Calculated properties

formula	symmetry	case	method	remark	result
LiHg2GaS4	I-42m	-	r²SCAN	-	first-neighbor distance r(Ga–S) 2.29 angstrom; first-neighbor distance r(Li–S) 2.47 angstrom; first-neighbor distance r(Hg–S) 2.56 angstrom
niobium zirconium titanium hafnium oxide glass (Zr/(Nb+Zr+Ti+Hf) = 0.3, Ti/(Nb+Zr+Ti+Hf) = 0.07, Hf/(Nb+Zr+Ti+Hf) = 0.05)	-	-	r²SCAN	a learned potential made the glass	static dielectric constant 23.993
In4NAs2Bi	I-4	-	r²SCAN	-	minimum optical phonon frequency ω_min at the Γ point (imaginary modes negative) 44.44 cm⁻¹
CuGeO3	R-3	-	r²SCAN	-	net spin moment 0.00 μ_B/atom
orthorhombic PdSe2	Pbca	-	r²SCAN	-	net spin moment 0.00 μ_B/atom
ZrNbO4F	P222_1	-	r²SCAN	-	average vibrational frequency of the zirconium atoms 223 cm⁻¹; average vibrational frequency of the niobium atoms 260 cm⁻¹; average vibrational frequency of the oxygen atoms 429 cm⁻¹; average vibrational frequency of the fluorine atoms 276 cm⁻¹
CsBiZnF6	P-31c	-	r2SCAN shifted to the HSE06 gap with spin–orbit coupling	-	direct absorption onset at α = 1 μm⁻¹ 5.50 eV; theoretical blueshift of the absorption onset from the bandgap 0.15 eV; direct absorption onset at α = 10 μm⁻¹ 5.50 eV; coefficient of direct absorption for 589 nm light 0.00 per μm; photovoltaic efficiency limit of a 0.5 μm film from direct optical transitions 0.0 %
TiNbSi4	C2/m	-	HSE12s	-	theoretical band gap 0.00 eV
Ba3Ga2Sn4	C2/m	-	r²SCAN	-	perceptual lightness L* 72; CIELAB a* 0.00; b* coordinate in CIELAB colour space -3; metric chroma C*ab 3
Hf2ZrIrAu2Ga3	Amm2	-	r²SCAN	-	N(EF) 0.35 per eV per atom
imiterite Ag2HgS2	-	-	r2SCAN shifted to the HSE06 gap	-	589 nm refractive index along an indicatrix axis inclined at 42° to a 3.08; n (E ∥ b, λ = 589 nm) 3.21; n at 589 nm along the indicatrix axis 23° from the crystallographic c axis 3.43
cubic LuS(100) on cubic ZnS(100)	-	-	r2SCAN+rVV10	this method failed a lab check: work of separation	interfacial work of separation 1.24 J/m2
CsZnAmTe3	Cmcm	-	r2SCAN+rVV10	-	Vzz(Cs) 3.01 ×10²¹ V/m²; EFG asymmetry parameter η at the Cs site 0.61; Cs quadrupolar coupling constant CQ (absolute value) 0.249 MHz; maximum cesium nuclear quadrupole resonance (NQR) frequency 0.051 MHz; Vzz(Zn) -2.67 ×10²¹ V/m²; EFG asymmetry parameter η at the Zn site 0.33
Hf3AlN	Cmcm	-	r²SCAN	-	% change in a per 1% change in cell volume 0.29; per cent change in b-axis length for a unit-cell volume change of 1 per cent 0.39; Δc/c (%) per 1% ΔV/V 0.32
Mg4YSc3Ir2	Amm2	-1.5% biaxial strain in the (010) plane	r²SCAN	-	a-axis length 4.428 angstrom; unit-cell edge length b 4.579 angstrom; ρ 5.500 g/cm^3; average nearest-neighbor distance ⟨dNN⟩ 2.897 angstrom; minimum first-shell distance around Sc 2.708 angstrom; distance from scandium to the furthest atom in its first coordination sphere 2.834 angstrom
Rb2TcBr6	Fm-3m	-	r2SCAN+rVV10	-	maximum local spin magnetic moment μ_spin within a sphere 2.20 μB